First-principles data

formula & symmetry & system & theory & remark & result & experiment \\
\hline
Al2Rb3H9 & P6_3/mmc & - & r²SCAN+SOC & - & r2SCAN band gap with spin-orbit coupling 3.65 eV & - \\
SnCu2BaSeS3 & P1 & electron transport & r²SCAN+SOC & - & maximum power factor divided by relaxation time at room temperature 2.3 ×10¹⁰ W/(m K² s); maximum power factor divided by relaxation time at 600 K 6.1 ×10¹⁰ W/(m K² s); maximum power factor divided by relaxation time at 900 K 11 ×10¹⁰ W/(m K² s) & - \\
β-Mn-type Al2Mo3C & - & 3d core orbital of molybdenum, reference: molybdenum, in space group 229 & r²SCAN & - & binding energy relative to the Fermi level 227.74 eV; XPS chemical shift -0.16 eV; initial-state contribution to the core-level shift 0.09 eV; final-state part of the XPS binding energy shift -0.25 eV & - \\
NiLaSb2 & I4/mmm & - & r²SCAN & - & Fermi-level density of states g(EF) in the presence of SOC 0.67 per eV per atom & - \\
WTiO4 & Cmmm & - & r²SCAN+U & - & abs(m_spin) on W (SOC) 0.85 μB & - \\
Bi2SrTe4 & R-3m & - & r²SCAN+rVV10 & without LO-TO splitting & maximum zone-center phonon frequency (no LO-TO splitting) 149 cm^-1 & - \\
Y4GeSe3 & Cmmm & - & r²SCAN & - & ΔHf -1.88 eV per atom & - \\
Al4HfC4 & P-3m1 & free holes & r²SCAN+SOC & The undoped crystal's own electrons and holes change the coefficient by 10 μV/K or more up to 10²¹ per cm³ at 300 K, up to 10²¹ at 600 K and up to 10²¹ at 900 K, and the second set's often at heavier doping and lower temperature too. Those values, of which some even have their sign reversed, hang on the overlap, and on giving electrons and holes the same relaxation time. r2SCAN can close a real gap & 600 K Seebeck coefficient when doped to 1e+18 carriers per cubic centimeter 0 μV/K; 600 K Seebeck coefficient when doped to 1e+19 carriers per cubic centimeter 0 μV/K; 600 K Seebeck coefficient when doped to 1e+20 carriers per cubic centimeter 1 μV/K; 600 K Seebeck coefficient when doped to 1e+21 carriers per cubic centimeter 9 μV/K & - \\
AlGa2AgCa & I-4m2 & - & r²SCAN & - & Ca 3d partial density of states at the Fermi level per eV per Ca atom 0.32; Ag 4d partial density of states at the Fermi level per eV per Ag atom 0.087; Ga 4s partial density of states at the Fermi level per eV per Ga atom 0.026; Ga 4p partial density of states at the Fermi level per eV per Ga atom 0.47; Al 3p partial density of states at the Fermi level per eV per Al atom 0.24 & - \\
Al(100) [Fm-3m] on BeSe(110) [F-43m] & - & - & r²SCAN+rVV10 & this method failed a lab check: work of separation & work of separation 0.332 J/m² & - \\
Mg3Se2S & Cc & electron transport & r²SCAN+SOC & - & 900 K Seebeck coefficient when doped to 1e+18 carriers per cubic centimeter -470 μV/K; 900 K Seebeck coefficient when doped to 1e+19 carriers per cubic centimeter -278 μV/K; 900 K Seebeck coefficient when doped to 1e+20 carriers per cubic centimeter -143 μV/K & - \\
rock salt NaF & Fm-3m & free holes & HSE06+SOC & The holes are so heavy that they may hop rather than move in bands, which the calculation assumes & 300 K Seebeck coefficient when doped to 1e+18 carriers per cubic centimeter 780 μV/K; 300 K Seebeck coefficient when doped to 1e+19 carriers per cubic centimeter 582 μV/K; 300 K Seebeck coefficient when doped to 1e+20 carriers per cubic centimeter 386 μV/K; 300 K Seebeck coefficient when doped to 1e+21 carriers per cubic centimeter 206 μV/K & - \\
α-V2O5 & - & substitutional Mn impurity at the vanadium site, 1/8 substitution & GGA-PBEsol & - & total spin magnetic moment of the cell 2 μB & - \\
Al2ZnAu2Y & P-3m1 & - & r²SCAN & - & C11 191 GPa; C12 106 GPa; C13 64.0 GPa; C33 120 GPa; C44 19.4 GPa; C14 -11.0 GPa & - \\
3R-TaS2 & - & under uniaxial strain of -1% in the [0001] direction & rVV10 & - & lowest zone-centre optic mode frequency (negative when imaginary) 216.0 cm^-1 & - \\
MoTaS4 & Cm & - & r²SCAN+rVV10 & - & monolayer electron affinity 6.00 eV; layer height h from lowest to highest nucleus 3.12 Å; layer strain upon isolation from the bulk 0.0 %; bulk interlayer spacing 6.09 Å; nearest atom-pair distance across the interlayer gap 3.51 Å & - \\
Ge28Sb9Te63 glass & - & - & r²SCAN+rVV10 & a learned potential made the glass & material density 5.55 g/cm^3 & - \\
SmK3Si2O7 & P6_3/mcm & - & r²SCAN & - & B/G 2.08; vl 6.53 km/s; speed of sound (transverse waves) 3.54 km/s; Debye velocity 3.95 km/s; ΘD 465 K; lower limit of lattice thermal conductivity 1.2 W/(m·K) & - \\
Bi2SrBa2 & Ibam & - & r²SCAN+rVV10 & - & occupation n_5p per Ba atom 6.0; occupied Ba 5p band center relative to the valence band maximum -13.95 eV; occupation n_6s per Bi atom 1.8; occupied Bi 6s band center relative to the valence band maximum -9.74 eV; occupation n_6p per Bi atom 4.9; occupied Bi 6p band center relative to the valence band maximum -1.19 eV & - \\
ordered Mg0.4Cd0.6Te & R3m & - & r²SCAN & - & lowest zone-centre optic mode frequency (negative when imaginary) 21.54 cm^-1; mean high-frequency relative permittivity 6.348; polarization-averaged long-wavelength refractive index 2.520 & - \\
GaIn3P3As & Cm & (001) plane strained biaxially by -1.2% & DSH & - & calculated VBM–CBM gap 1.23 eV & - \\
C6H14Mo2N2O8S4Zn & P2_1 & - & HSE & - & calculated VBM–CBM gap 3.68 eV & - \\
IrRuLa2B2N2 & P-4m2 & - & r²SCAN & - & occupation n_5d per La atom 1.6; occupied La 5d band center relative to the Fermi level -3.28 eV; occupation n_4f per La atom 0.2; occupied La 4f band center relative to the Fermi level -2.45 eV; occupation n_4d per Ru atom 7.3; occupied Ru 4d band center relative to the Fermi level -2.30 eV & - \\
YbPd(110) [Pm-3m] on HgCdTe2(100) [P-4m2] [zincblende (110)] & - & - & r²SCAN+rVV10 & - & minimum interfacial distance 2.68 Å; interface dipole potential -1.14 eV & - \\
NaZn3H2As3O12 & C2/c & - & r²SCAN shifted to the HSE06 gap & - & index of refraction at 589 nm along a principal axis tilted 38° from a 1.77; RI at 589 nm (15° from the c axis) 1.77; refractive index along the b axis at 589 nm 1.80 & refractive index 1.745 (o'danielite, at 589 nm, least principal value, natural sample with 2.9% MgO) \\
C15H17NO2S & P-1 & - & r²SCAN+rVV10 & - & H–N nearest-neighbor distance 1.02 Å; C–H nearest-neighbor distance 1.08 Å; nearest-neighbour C–C distance 1.39 Å; O–S nearest-neighbor distance 1.44 Å & - \\
Zr4C3N & Pm-3m & - & r²SCAN & - & mean atomic volume 12.8 Å3/atom & - \\
K2Rb3CsAs2 & P3m1 & external pressure of 3 GPa & HSE & - & calculated VBM–CBM gap 0.76 eV & - \\
Sr2TaIr4Ge3 & P-4m2 & - & r²SCAN & - & Fermi-level density of states g(EF) in the presence of SOC 0.47 per eV per atom & - \\
Ca2B6O11 & P21/c & B vacancy, site 4e at 0.2 0.24 0.31 & r²SCAN with HSE06 band edges & further charges may be stable & trap level Et − Ev (3+/2+) 0.04 eV; trap depth Ec − Et (3+/2+) 7.48 eV; trap level Et − Ev (2+/+) 0.44 eV; trap depth Ec − Et (2+/+) 7.08 eV; trap level Et − Ev (+/0) 1.92 eV; trap depth Ec − Et (+/0) 5.60 eV & - \\
AuSrAs & P-6m2 & - & HSE & - & electronic DOS in a window of about ±0.2 eV centered on the Fermi energy 0.025 states/eV per atom & - \\
Rh2GeSb & Pmn21 & - & r²SCAN & - & Rh–Ge nearest-neighbor distance 2.48 Å; Rh–Sb nearest-neighbor distance 2.57 Å & - \\